Simulation summary

Within r²SCAN, the (10-3) surface of ZnGaAl2SiN5 in P21 is found to have a surface formation energy of 2.03 J m-2.

Within r²SCAN, the (110) surface of Sc5GeTe4 in I4/m is found to have a surface formation energy of 0.54 J m-2.